Nd2Sm2NICl4 (C2/m) was studied in r²SCAN+rVV10, where its shortest Nd–N distance equals 2.43 Å, its shortest Sm–N distance equals 2.51 Å, its shortest Sm–Cl distance equals 2.79 Å and its shortest Sm–I distance equals 3.21 Å.

C10H10N2O4 (P21/c) was studied in r²SCAN+rVV10, where its shortest C–H distance equals 1.09 Å, its shortest C–N distance equals 1.16 Å, its shortest C–O distance equals 1.21 Å and its smallest carbon–carbon separation d_min equals 1.36 Å.

HfAg9 (C2/m) was studied in DFT-r2SCAN, where its smallest silver–silver separation d_min equals 2.87 Å and its shortest Hf–Ag distance equals 2.89 Å.

C11H16Cl4 (P21) was studied in r²SCAN+rVV10, where its shortest C–H distance equals 1.09 Å, its smallest carbon–carbon separation d_min equals 1.33 Å and its shortest C–Cl distance equals 1.78 Å.

Within DFT-r2SCAN, K3NaMg2Sn2 (Pm) is found to have a shortest Mg–Sn distance of 2.78 Å, a shortest Na–Sn distance of 3.40 Å and a shortest K–Sn distance of 3.64 Å.

Within DFT-r2SCAN, Sr2RhZn2 (C2/m) is found to have a shortest Rh–Zn distance of 2.55 Å and a shortest Sr–Zn distance of 3.12 Å.

Within DFT-r2SCAN, La6Sb4O12Te3 (Fd-3m) is found to have a shortest Sb–O distance of 2.02 Å, a shortest La–O distance of 2.41 Å, a shortest La–Te distance of 3.19 Å and a shortest Sb–Te distance of 3.49 Å.

Y2Co2Sn (Cmmm) was studied in DFT-r2SCAN, where its smallest cobalt–cobalt separation d_min equals 2.24 Å, its shortest Co–Sn distance equals 2.85 Å and its shortest Y–Co distance equals 2.93 Å.